First-principles data

* Rb2CuSb (space group Cmcm): r2SCAN+rVV10 calculated VBM–CBM gap 1.5 eV
* TaMnB3 (space group Cmcm): r2SCAN atomic volume 9 Å³ per atom
* La6Sb3Se2S (space group C2/m), +3% uniaxial strain along [010]: r2SCAN (remark: without LO-TO splitting) highest optical phonon frequency at Γ 194 cm⁻¹
* Y8SiSe3S3 (space group R-3m): r2SCAN plasma frequency ωp 2.58 eV, Fermi velocity vF (rms) 4.07 ×10⁵ m/s, bulk resistivity × electron mean free path 32.7 ×10⁻¹⁶ Ω m², smallest intraband plasma frequency 2.13 eV, maximum plasma energy ħω_p 2.78 eV, figure of merit ρλ along the optimal transport axis 28.4 ×10⁻¹⁶ Ω m²
* LiBC (space group P6_3/mmc): r2SCAN maximum directional lattice thermal conductivity at room temperature from the Boltzmann transport equation with r2SCAN 128.79 W/(m·K)
* interface between CrB2 and GaN(10-10): r2SCAN with HSE06 band edges (remark: this method failed its lab check) barrier height ΦBn 0.94 eV, barrier height ΦBp 2.21 eV
* CdMgSTe (space group I-4m2), at 4 GPa: PBEsol+D3(BJ) density of electronic states g(E) within roughly 0.2 eV on either side of the Fermi level 0.110 states/eV per atom
* CsLi2BiBr6 (space group R-3), (11-20) surface, 10.4 Å film: r2SCAN surface ionization potential 6.9 eV
* ordered CuSe0.5S0.5 (space group I-42d): r2SCAN number of electrons in occupied 3d states per Cu atom 9.5, occupied Cu 3d band center relative to the Fermi level -2.70 eV, number of electrons in occupied 4p states per Se atom 4.7, occupied Se 4p band center relative to the Fermi level -3.14 eV, number of electrons in occupied 3p states per S atom 4.9, occupied S 3p band center relative to the Fermi level -3.65 eV
* Ho2Cr2C3 (space group C2/m): r2SCAN crystallographic density Dx 8.42 g/cm3, E_hull (compound itself excluded from the hull) -20 meV per atom, density of states at the Fermi level 0.39 per eV per atom
* gamma-In2Se3: r2SCAN (remark: signs depend on the cell's orientation) SHG coefficient d33 -20.7 pm/V, SHG coefficient d31 6.30 pm/V
* Ti2Co7, film, in (001) orientation,, about 12 Å thick, with Ir for the outermost Co: PBEsol+DMFT largest local d moment surviving at long times in the paramagnet 0.515 Bohr magnetons, largest instantaneous d-electron local moment 1.610 Bohr magnetons, m*/m_band 1.587
* NbMo2Se4Te2 (space group P-6m2): r2SCAN+D3(BJ) atomic volume 23 Å³ per atom
* TaN (space group I41md), holes: HSE06 with spin–orbit coupling thermopower at 900 K for a doping level of 1e+18 cm⁻³ 362 uV/K, thermopower at 900 K for a doping level of 1e+19 cm⁻³ 290 uV/K, thermopower at 900 K for a doping level of 1e+20 cm⁻³ 135 uV/K
* In0.25Ga0.75As0.0625Sb0.9375–In0.4375Al0.5625As0.5Sb0.5 heterointerface, pseudomorphic on GaSb(001): HSE06 with spin–orbit coupling CBM of the second layer relative to the first layer 0.219 eV, VBM of the first layer relative to the second layer 0.553 eV, calculated energy gap of the first layer 0.345 eV, calculated energy gap of the second layer 1.117 eV
* LiNiAsO4 (space group Pnma): r2SCAN+U shear modulus μ 60.7 GPa, E 152 GPa, Poisson ratio 0.25, crystallographic density Dx 4.59 g/cm3, modulus of hydrostatic compression 101 GPa, universal anisotropy index A^U 0.12
* BaNi2Si (space group R-3m), (11-20) surface, 12.0 Å film: HISS (remark: doubtful: it includes the strain energy of another functional's geometry) surface energy γ 1.0 J/m²
* melilite-type Dy2Be2GeO7, at 600 K: r2SCAN cubic anharmonic force as a percentage of the harmonic force at classical thermal displacements 21, 4ph percentage of the scattering rate of heat-carrying modes 13, off-diagonal contribution to lattice thermal conductivity in percent 23
* Pu2SOF2 (space group P-4m2), P-4m2 order with 33% unlike pairs: SevenNet-l3i5 (machine-learned potential) atomic volume 17 Å³ per atom
* YGaO3 (space group R-3c): r2SCAN atomic volume 11 Å³ per atom
* Sc2Fe5AlB2 (space group P4/mbm): r2SCAN N_3d(EF) of Sc in states/(eV·Sc atom) 0.19, N_3d(EF) of Fe in states/(eV·Fe atom) 0.71, N_3p(EF) of Al in states/(eV·Al atom) 0.21, N_2p(EF) of B in states/(eV·B atom) 0.14
* Sc8Ru2Ga (space group Imm2), (0 1 1) surface, terminated by half a layer of Sc, with Ga beneath: r2SCAN workfunction 3.4 eV
* spinel Ni2GeO4: r2SCAN+U K0 208 GPa; vs experiment: bulk modulus = 203 GPa
* LaNiO3 (space group I4/mcm): r2SCAN+U average QTAIM atomic volume of La 17.0 Å^3, average QTAIM atomic volume of Ni 7.1 Å^3, average QTAIM atomic volume of O 10.9 Å^3